{"formula": "Zr₃Au₄Ga₂", "sg": "C2/m", "xc": "DFT-r2SCAN", "volume of the unit cell (Z = 2) [Å³]": 327.6}
{"formula": "KNa₂TlF₆", "sg": "R3", "xc": "DFT-r2SCAN", "volume of the unit cell (hexagonal axes) [Å³]": 473.7, "number of atoms in the cell": 30, "volume per atom [Å³]": 15.79}
{"formula": "MoSi", "sg": "P4/nmm", "xc": "r2SCAN-L", "volume of the unit cell (Z = 2) [Å³]": 56.21}
{"formula": "BaAuSb", "sg": "P6₃/mmc", "xc": "DFT-r2SCAN", "volume of the unit cell (6 atoms) [Å³]": 187.9}
{"formula": "SrCaCuGa", "sg": "R3m", "xc": "DFT-PBEsol", "volume of the unit cell (hexagonal axes, Z = 3) [Å³]": 354.0}
{"formula": "LiOsF₆", "sg": "P312", "xc": "PBEsol+U", "volume of the unit cell [Å³]": 98.00, "number of atoms in the cell": 8}
{"formula": "NaBa₂RhO₆", "sg": "Imm2", "xc": "DFT-r2SCAN", "volume of the unit cell [Å³]": 288.4, "number of atoms in the cell": 20}
{"formula": "TiHfCP", "sg": "P3m1", "xc": "DFT-PBEsol", "volume of the unit cell (4 atoms) [Å³]": 54.47, "volume per atom [Å³]": 13.62}